Calculated properties

- Ti₃AuAl₂ [Cmmm, no. 65], (010) facet, thickness t = 5.9 Å: GGA-PBEsol work function 4.09 eV
- cobalt antimonate [P321, no. 150]: r2SCAN+U mean electron mass 0.23 m_e
- Rh₂AuGe₄ [R-3m, no. 166]: r²SCAN field gradient Vzz (Rh) -3.15 ×10²¹ V/m², field gradient's asymmetry (Rh) 0.00
- NaTl4Np3O12 [Im-3m]: r²SCAN volume 16.1 Å³/atom
- K₂CaHgBr₆ [R3, no. 146]: r2SCAN+rVV10 electron mass (in the ab plane) 0.71 m_e, electron mass (along c) 0.54 m_e
- Cd₂OSe [I-42d, no. 122], holes in the valence band: r2SCAN + spin-orbit coupling (remark: The undoped crystal's own electrons and holes change the coefficient by 10 μV/K or more up to 10¹⁸ per cm³ at 300 K, up to 10¹⁹ at 600 K and up to 10²⁰ at 900 K, and the second set's often at heavier doping and lower temperature too. Those values, of which some even have their sign reversed, hang on the gap, and on giving electrons and holes the same relaxation time. r2SCAN usually makes a gap too narrow. HSE06 gives these bands a gap of 0.81 eV) highest power factor over relaxation time (300 K) 7.1 ×10¹⁰ W/(m K² s), highest power factor over relaxation time (600 K) 20 ×10¹⁰ W/(m K² s), highest power factor over relaxation time (900 K) 32 ×10¹⁰ W/(m K² s)
- InNbS₃ [P2₁/m, no. 11], +1% biaxial (100) strain at constant perpendicular cell length: r2SCAN+D3(BJ) mean distance to the nearest neighbour 2.627 Å, shortest distance from Nb to its first shell of neighbours 2.536 Å, longest distance from Nb to its first shell of neighbours 2.631 Å
- PuPt₅ [P6/mmm, no. 191]: r²SCAN density 18.5 g/cm³